Hf4AgN3 [R-3m, No. 166]
functional: HSE06 hybrid DFT
remark: without scattering by electrons; metallic, and in good metals electrons carry most of the heat; the lattice part leaves out scattering by electrons, so may be too high
a-axis lattice thermal conductivity at room temperature (BTE, HSE06): 8.36 W m-1 K-1
κ_lat along the b axis at room temperature from the phonon Boltzmann equation in HSE06: 8.36 W m-1 K-1
phonon thermal conductivity along c at room temperature from Boltzmann transport calculations with the HSE06 hybrid functional: 2.58 W m-1 K-1
directionally averaged lattice thermal conductivity κL of the isotopically pure crystal at room temperature from the HSE06 phonon BTE: 6.65 W m-1 K-1
lattice contribution to the thermal conductivity at room temperature, maximum over all directions (Boltzmann transport, HSE06): 8.36 W m-1 K-1